* Gd2CoAl4Ge2 (I4/mmm): r2SCAN largest sphere-integrated spin magnetisation 7.11 Bohr magnetons
* Fe(SeO4)F (C2/c), at 600 K: r²SCAN+U wavenumber below which vibrational modes carry 50% of the heat current 67 cm^-1, wavenumber below which vibrational modes carry 90% of the heat current 319 cm^-1
* Ba7H12At2 (P-6): r²SCAN shifted to the HSE06 gap+SOC refractive index n (λ → ∞) 2.05, high-frequency dielectric constant ε∞ 4.22, 589 nm refractive index 2.14, double refraction at long wavelengths 0.014, birefringence at 589 nm 0.023, νd 16
* La3(TeO6)(BO3) (P6_3), at 300 K: r2SCAN lattice thermal conductivity κL of an individual 100 nm crystallite along the a axis 1.7 W/(m·K), b-axis lattice thermal conductivity of a single 100 nm grain 1.7 W/(m·K), lattice contribution to the thermal conductivity along c within one grain of size 100 nm 2.4 W/(m·K)
* beta-TlInS2: r²SCAN+rVV10 mean Bader atomic volume of thallium 30.0 Å³, mean Bader atomic volume of indium 18.3 Å³, mean Bader atomic volume of sulfur 29.8 Å³
* KNaCe2S4 (Imma): r²SCAN+rVV10 shifted to the HSE06 gap computed excess of the optical onset over the energy gap 0.21 eV, direct absorption onset at α = 10 μm⁻¹ 5.20 eV, direct absorption coefficient at 589 nm 0.00 per μm, limiting efficiency of a 0.5-micrometre-thick solar cell based on the direct absorption spectrum 8.4 %
* Ba2S3 (Cm): r²SCAN+rVV10 electron effective mass me* at 3° to [101] 0.27 m_e, electron effective mass me* at 15° to [10−1] 1.4 m_e
* La2Cu3Au2 (C2/m): r2SCAN intraband plasma frequency 3.73 eV, root mean square (RMS) electron velocity on the Fermi surface 4.70 ×10⁵ m/s, λ × ρ0 17.8 ×10⁻¹⁶ Ω m², lowest plasma frequency ωp 3.24 eV, largest principal value of ωp 3.98 eV, ρ0λ along the best axis 15.6 ×10⁻¹⁶ Ω m²